GGA-PBEsol gives TaMo$_{8}$ (I4/mmm) (+2.25% shear strain between [001] and [100]) a lowest optical phonon frequency at Γ (imaginary shown as negative) of 127.2 1/cm.

GGA-PBEsol gives NbV5C2As2 (Amm2) (remark: doubtful) a density of electronic states g(E) within roughly 0.2 eV on either side of the Fermi level of 0.717 states/eV per atom.

MGGAC predicts that Zn$_{2}$VSe$_{4}$ (I$\bar{4}$) has a magnetic moment per atom of 0.14 μB per atom.

r2SCAN+rVV10 predicts that amorphous Ta87Ti13 oxide (remark: a learned potential made the glass) has a ⟨Z*⟩ of O of -2.55 e, a ⟨Z*⟩ of Ta of 6.36 e and a ⟨Z*⟩ of Ti of 5.13 e.

HSE06, with a core hole and no reference gives hexagonal BaAl2O4 (P63) (element: O) an average O 1s binding energy (HSE06, core hole) of 526.75 eV.

r2SCAN+rVV10 with HSE06 band edges gives a film of CuPd (110) on SrF$_{2}$ (111) an n-type Schottky barrier of 3.84 eV.

HSE predicts that Sr$_{2}$Ca$_{2}$Bi$_{2}$O (I4/mmm) has an E$_{f}$ of -1.66 eV atom⁻¹.

r²SCAN predicts that a dilute solid solution of zinc in orthorhombic dinickel silicide (remark: it replaces Si) has a dissolution energy at saturation of -0.11 eV and a relaxation volume ΔV$_{rel}$ of 1.4 Å³ per solute atom.

PBEsol+DMFT at 600 K with a fixed double counting gives Pd$_{7}$RhSe$_{8}$ (P$\bar{4}$) (double counting: fixed, bands: pbesol, kelvin: 600) a DMFT magnetic-ion character of the band-edge states (lesser of the two edge values, 0 if there is no gap or a broad band defines it) of 0.00 %.

r2SCAN+rVV10 predicts that (HBr)(HI) (Cm) has a hole effective mass along the b axis of 0.64 m_e, an effective mass of holes in the a direction of 1.3 m_e and an effective mass of holes in the c direction of 10 m_e.

r2SCAN+rVV10 predicts that SnAsSe$_{4}$ (C2/m) has an elastic stiffness constant C$_{46}$ of -10.5 GPa.

r2SCAN+rVV10 with HSE06 band edges gives tetragonal MnAl (001) on a tetragonal AcOBr (001) substrate (remark: this method failed a lab check: a barrier's change between two metals on one substrate) an n-type Schottky barrier of 1.16 eV and a p-type Schottky barrier of 4.02 eV.

r2SCAN+rVV10 predicts that Tl$_{3}$Bi$_{3}$VS$_{8}$ (R$\bar{3}$m) has a m(V) of 1.45 μ_B.

r²SCAN gives La$_{2}$AlSn (Amm2) an absorption cross section per unit volume of a small sphere in water from 400 to 700 nm of 15 μm²/μm³ and an absorption cross section per unit volume of a small sphere in water from 700 to 1350 nm of 5.1 μm²/μm³.

r2SCAN-L predicts that In$_{2}$Ga$_{2}$AsSb$_{3}$ (R$\bar{3}$m) (-2.25% uniaxial strain along [0001], other dimensions held) has an energy difference ΔE with respect to the unstrained lattice of 4.260 meV per atom and a uniaxial tensile stress (negative in compression) of -1.816 GPa.

GGA-PBEsol gives BaAg2P2 (I4/mmm) (on the lattice of BaCu2P2) a c-axis resistivity–mean free path product of 12.34 10⁻¹⁶ Ω m².

r2SCAN + SOC gives n-type conduction in PbB$_{2}$O$_{3}$F$_{2}$ (P31m) a Seebeck coefficient at room temperature and a carrier concentration of 1e+18 cm⁻³ of -678 μV K⁻¹, a Seebeck coefficient at room temperature and a carrier concentration of 1e+19 cm⁻³ of -480 μV K⁻¹, a Seebeck coefficient at room temperature and a carrier concentration of 1e+20 cm⁻³ of -286 μV K⁻¹ and a Seebeck coefficient at room temperature and a carrier concentration of 1e+21 cm⁻³ of -120 μV K⁻¹.

r²SCAN gives Ag(BF4)Cl (P4/nmm) a largest magnetic moment from the spin density integrated over an atomic sphere of 0.18 μ_B.

r²SCAN predicts that Sc2CrC3 (Pbam) has a magnetic ordering (Curie) temperature of 162 K, a MFA critical temperature T$_{c}$ of 309 K, a Curie–Weiss temperature of 309 K and a width of the magnon spectrum of 393 meV.

r²SCAN predicts that Sm$_{4}$O$_{4}$Se$_{3}$ (Amm2) (at 600 K) has a phonon thermal conductivity of 2.6 W/(m·K), a κ$_{L}$ (isotopically pure) of 2.6 W/(m·K), a lattice thermal conductivity κ$_{L}$ for 100 nm grains of 2.2 W/(m·K), a lattice thermal diffusivity (D$_{lat}$) of 1.2 mm²/s, a constant-volume heat capacity of 2.08 MJ/(m³ K) and a heat-capacity-weighted anharmonic linewidth (% of frequency) of 3.1.

r2SCAN with HSE06 band edges predicts that the point defect V$_\text{Ti}$ in Ruddlesden-Popper Ca$_{3}$Ti$_{2}$O$_{7}$ (in the growth that favours it most) (remark: further charges may be stable) has a defect formation energy of the +4 charge state for E$_{F}$ at the valence band edge of 0.45 eV, a defect formation energy of the +3 charge state for E$_{F}$ at the valence band edge of 1.71 eV, a defect formation energy of the +2 charge state for E$_{F}$ at the valence band edge of 2.80 eV, a defect formation energy of the +1 charge state for E$_{F}$ at the valence band edge of 4.09 eV, a defect formation energy of the 0 charge state for E$_{F}$ at the valence band edge of 5.50 eV and a defect formation energy of the -1 charge state for E$_{F}$ at the valence band edge of 7.16 eV.

r2SCAN+rVV10 with HSE06 band edges gives the point defect V$_\text{Cd}$ in CdZn$_{4}$Te$_{4}$Se (Imm2) (in the growth that favours it most) (remark: further charges may be stable) a defect formation enthalpy with the Fermi energy at midgap of 0.68 eV.

r²SCAN gives Hf$_{4}$NiCuSb$_{2}$ (Pm) an electric field gradient (EFG) V$_{zz}$ at nickel nuclei of -4.67 ×10²¹ V/m², an EFG asymmetry parameter η at the Ni site of 0.07, a magnitude of the Ni quadrupole coupling constant of 18.3 MHz, a highest pure quadrupole resonance frequency of nickel of 9.16 MHz, an electric field gradient (EFG) V$_{zz}$ at copper nuclei of -3.76 ×10²¹ V/m² and an EFG asymmetry parameter η at the Cu site of 0.23.

LDA gives GaAlB2P4 (Pm) (-2.4% biaxial strain in the (100) plane, other dimensions held) an energy difference ΔE with respect to the unstrained lattice of 17.83 meV per atom and an average in-plane stress (σ$_{xx}$ + σ$_{yy}$)/2 (tensile > 0) of -8.118 GPa.

GGA-PBEsol predicts that Pb3CdBi (P21/m) (on the lattice of In3CdBi) has a density of electronic states g(E) within roughly 0.2 eV on either side of the Fermi level of 0.486 states/eV per atom, a G$_{Hill}$ of 14.93 GPa, a Hill-averaged Young's modulus of 42.04 GPa, a ν$_{H}$ of 0.408, a polycrystalline P-wave velocity of 2.826 km/s and a S-wave velocity of the polycrystalline material of 1.114 km/s.

MACE-MPA-0 (machine-learned potential) predicts that NbMn$_{4}$In (F$\bar{4}$3m) has a mean atomic volume of 13.6 A^3/atom.

r²SCAN gives La2Mg16Ru (R3m) an unscreened plasma frequency of 2.42 eV, a Fermi-surface rms average of v$_{F}$ of 3.37 ×10⁵ m/s, a ρ$_{0}$ × λ of 31.6 ×10⁻¹⁶ Ω m², a minimum unscreened plasma frequency of 2.28 eV, a maximum plasma frequency of 2.66 eV and a ρλ product along the best axis of 29.1 ×10⁻¹⁶ Ω m².

r²SCAN predicts that rubidium calcium carbonate fluoride (RbCa(CO$_{3}$)F) (P$\bar{6}$2m) has a B$_{0}$ of 55 GPa.

r2SCAN+rVV10 gives cubic LiBr (100) on top of cubic NaBr (100) an interfacial work of separation of 0.192 J/m^2, a minimum distance across the interface d$_{min}$ of 2.68 angstrom and a dipole potential step across the interface of 0.335 eV.

GGA-PBEsol predicts that HfTiGe (P-62m) has a mean atomic volume of 17.3 A^3/atom.

r²SCAN gives CaGe(BO$_{3}$)$_{2}$ (R$\bar{3}$) (at 600 K) a κ$_{L}$,a of 7.6 W/(m·K), a lattice thermal conductivity along the b axis of 7.6 W/(m·K) and a κ$_{lat}$ (c axis) of 4.1 W/(m·K).

r²SCAN gives Na$_{3}$PdGa$_{3}$O$_{8}$ (R$\bar{3}$m) a 4d-projected electron count per Pd site in the occupied bands of 7.9, an occupied Pd 4d band center relative to the valence band maximum of -3.33 eV, a 4s-projected electron count per Ga site in the occupied bands of 0.5, an occupied Ga 4s band center relative to the valence band maximum of -5.23 eV, a 4p-projected electron count per Ga site in the occupied bands of 0.7 and an occupied Ga 4p band center relative to the valence band maximum of -3.43 eV.